First-principles data

r²SCAN gives Th3In in Pm-3m a √⟨v_F²⟩ of 4.70 10⁵ m/s. r²SCAN gives NaW4O8 in I4/m a √⟨v_F²⟩ of 2.47 10⁵ m/s.